Simulation summary

Crystal; Symmetry; System; Functional; Remark; Result
Zn₃Se₂S; Cc, No. 9; sulfur-on-selenium antisite defect (S_Se), site 4a at 0.38 0.25 0.63, in the growth that favours it most; r2SCAN with HSE06 band edges; -; defect formation energy of the 0 charge state for EF at the valence band edge 0.06 eV
K₃(SeO₄)F; I4/mcm, No. 140; -; r²SCAN; -; effective mass of electrons 0.67 m₀
1L PdS₂/Cd(0001) interface; -; -; r2SCAN+rVV10; -; "unrelaxed separation energy per unit area 0.490 J m-2; out-of-plane spacing between the 2D layer and the electrode 2.93 angstrom; contact work function 3.87 eV; vacuum level shift on adding the 2D layer 0.520 eV"
Gd₄Hf₃O₁₂; P-1, No. 2; -; r²SCAN; -; "elastic modulus c44 86.4 GPa; elastic modulus c55 80.1 GPa; elastic modulus c66 87.1 GPa; elastic modulus c14 -7.6 GPa; elastic modulus c15 6.8 GPa; elastic modulus c16 -4.6 GPa"
Ag₂Te₂Se; C2/m, No. 12; -; r2SCAN+rVV10; -; elastic modulus c46 -1.7 GPa
Ba3Sn2S7; P21/c; at 300 K; r2SCAN+rVV10; -; "percentage ratio of third-order to harmonic forces under classical thermal sampling 20; 4ph percentage of the scattering rate of heat-carrying modes 19; percentage of κ_lat carried by phonon coherences 43"
YZn₂Al; Cmcm, No. 63; -; r²SCAN; -; "Vzz(Y) -2.90 ×10²¹ V/m²; asymmetry parameter of the electric field gradient at Y 0.77; Vzz(Al) -0.08 ×10²¹ V/m²; asymmetry parameter of the electric field gradient at Al 0.23; absolute value of the nuclear quadrupole coupling constant of aluminum 0.300 MHz; Al NQR frequency ν_NQR (highest line) 0.089 MHz"
cubic Ag₂MoO₄; -; n-type carriers; HSE06 + spin-orbit coupling; -; "thermopower at 900 K for a doping level of 1e+18 cm⁻³ -740 uV/K; thermopower at 900 K for a doping level of 1e+19 cm⁻³ -542 uV/K; thermopower at 900 K for a doping level of 1e+20 cm⁻³ -351 uV/K; thermopower at 900 K for a doping level of 1e+21 cm⁻³ -191 uV/K"
YNiAl4Ge2; R-3m; neutral Y vacancy, Y-rich; r²SCAN; -; "unrelaxed defect formation energy 4.27 eV; ΔM_net 0.0 μ_B"
TlCrBr₃; Pm-3m, No. 221; -; r2SCAN+U+rVV10; -; "magnitude of the spin contribution to the chromium magnetic moment in the presence of SOC 3.66 μ_B; total spin magnetic moment with spin-orbit coupling 4.00 μB per formula unit"
tetragonal Y₂Ge₂O₇; -; -; r²SCAN; -; "elastic modulus c11 264 GPa; elastic modulus c12 92.9 GPa; elastic modulus c13 84.0 GPa; elastic modulus c33 280 GPa; elastic modulus c44 42.4 GPa; elastic modulus c66 55.4 GPa"
Ca₂RuAuN; P4/mmm, No. 123; -; r²SCAN; -; ΔHf -0.69 eV atom⁻¹
PuCl3; -; sheet; HSE06; doubtful; E_vac − E_CBM 3.93 eV
NaScCl₄; Pbcn, No. 60; -; r2SCAN+rVV10; -; magnetization M 0.00 Bohr magnetons per atom
ZrTiSbAs; P6₃mc, No. 186; -; r²SCAN; -; "elastic modulus c11 171 GPa; elastic modulus c12 72.1 GPa; elastic modulus c13 86.5 GPa; elastic modulus c33 183 GPa; elastic modulus c44 107 GPa"
AgSbF₇; Pnma, No. 62; -; r²SCAN; -; "E above hull 0.0 meV/atom; E_coh 3.38 eV atom⁻¹; density ρ 4.20 g/cc; formation enthalpy with spin-orbit coupling -2.094 eV atom⁻¹"
K₄Au₂BiSb; Amm2, No. 38; -; r2SCAN+rVV10; -; "elastic modulus c44 3.7 GPa; elastic modulus c55 17.7 GPa; elastic modulus c66 6.9 GPa"
Ca₄NiO₅; C2/m, No. 12; -; HSE06; -; computed Eg (direct) 5.08 eV
PbGeTe₂; R3m, No. 160; -; r2SCAN+rVV10; -; ΔHf -0.23 eV atom⁻¹
Ta2WMoP4; Amm2; -; PBEsol; without LO-TO splitting; highest-frequency Γ mode without LO–TO splitting 440 1/cm
Li₃PO₄(110) (lithiophosphate structure)–Pb(111) interface; -; -; r2SCAN+rVV10 with HSE06 band edges; -; φBn 4.64 eV
CaCuP₂O₇; P-1, No. 2; -; r2SCAN+U; -; magnetization M 0.00 Bohr magnetons per atom
AlB2-type YSi₂(10-11)/hexagonal Ti₂GaC(0001); -; -; r2SCAN+rVV10; -; "work of separation W_sep 3.57 J m-2; shortest interatomic distance across the interface 2.58 angstrom; work function difference (YSi₂ minus Ti₂GaC) -0.74 eV"
TiPt₁₂Ga₃; P4/mmm, No. 123; -; r²SCAN; -; "elastic modulus c11 335 GPa; elastic modulus c12 197 GPa; elastic modulus c13 195 GPa; elastic modulus c33 332 GPa; elastic modulus c44 95.7 GPa; elastic modulus c66 103 GPa"